Cs4PdSn4 [P4_2/n]
functional: PBE
total spin moment per formula unit: 0.00 μB

Zr2BTe [P6_3/mmc]
functional: PBE
magnetic moment: 0.00 μB/formula unit

CeW2Si2C [P4/mmm]
functional: r2SCAN
net magnetisation: 0.00 μB per formula unit

SrNb2O4 [Pbcm]
functional: r2SCAN
total spin moment: 0.00 μB per formula unit